## Cs4KNaAt6 [C2/m]
HSE06 results
ΔH$_{mix}$ relative to Cs$_{2}$KAt$_{3}$ (P$\bar{3}$m1) and Cs$_{2}$NaAt$_{3}$ (P$\bar{3}$m1): 2.038 meV/atom